BaZrAs2 [P63/mmc] by PBEsol -> cell volume V 205.0 Å³, number of atoms in the cell 8, volume per atom 25.62 Å³
monoclinic Au5PS4Cl2 [Cm] by MACE-MPA-0 (machine-learned potential) -> cell volume V (Z = 2) 585.9 Å³
triclinic In2GaAlSb3As [P1] by HSE06 -> cell volume V 241.7 Å³, number of formula units Z 1
tetragonal C8H16HgMnN12S8 [I-4] by r2SCAN+rVV10 -> cell volume V (92 atoms) 1203 Å³
rhombohedral Lu2Ni17 [R-3m] by r2SCAN -> cell volume V (hexagonal axes) 685.7 Å³, number of atoms in the cell 57
trigonal AuCu5Br6 [P3m1] by PBEsol -> cell volume V 275.6 Å³, number of formula units Z 1, volume per atom 22.97 Å³
cubic Si7C [P-43m] by B3LYP -> cell volume V (8 atoms) 141.4 Å³
Pb3Zn3S2Se4 [Cm] by SevenNet-l3i5 (machine-learned potential) -> cell volume V 705.5 Å³, number of atoms in the cell 24
tetragonal Ge2Si [I-4m2] by PET-MAD-S 1.6 (machine-learned potential) -> cell volume V 262.6 Å³, number of atoms in the cell 12
MgZrNi4 [F-43m] by LAK -> cell volume V (24 atoms) 329.6 Å³
cubic NbIrSi [F-43m] by r2SCAN -> cell volume V 207.5 Å³, number of atoms in the cell 12
triclinic C8H20AlNO [P-1] by r2SCAN+rVV10 -> cell volume V 503.4 Å³, number of formula units Z 2
tetragonal ThCo2Ge2 [P4/nmm] by PBEsol -> cell volume V (Z = 2) 159.5 Å³
triclinic Al6AsP3Sb2 [P1] by PET-MAD-S 1.6+D3(BJ) (machine-learned potential) -> cell volume V 279.2 Å³, number of atoms in the cell 12
hexagonal strontium oxide [P6_3/mmc] by PBE0 -> cell volume V 135.9 Å³, number of formula units Z 4
tetragonal YLuV2Se8 [I-4] by BLYP -> cell volume V (Z = 2) 640.9 Å³, volume per atom 26.70 Å³
rhombohedral RbCd2BO3Cl2 [R32] by LDA -> cell volume V (hexagonal axes, 27 atoms) 634.5 Å³, volume per atom 23.50 Å³
rhombohedral FeReSiO7 [R3] by r2SCAN+U -> cell volume V (hexagonal axes, Z = 3) 499.8 Å³, volume per atom 16.66 Å³
Zn4Cu3 [I4/mmm] by PET-OMat-S (machine-learned potential) -> cell volume V (Z = 2) 186.2 Å³
orthorhombic ZrTi3Fe4H4 [Fmm2] by r2SCAN (remark: doubtful: the cells may be in different spin or electronic states, so their differences needn't come from the stated change) -> cell volume V 467.9 Å³, number of formula units Z 4
rhombohedral UHf2Mo2 [R-3m] by PBE -> cell volume V (hexagonal axes) 291.9 Å³, number of atoms in the cell 15
Pt2CuZn [P4/mmm] by PBEsol -> cell volume V 54.39 Å³, number of atoms in the cell 4
orthorhombic MgCd2ZnTe4 [Pmm2] by PET-OMAD-S (machine-learned potential) -> cell volume V (8 atoms) 259.0 Å³
NiNbP2 [P63/mmc] by HISS -> cell volume V (Z = 2) 109.0 Å³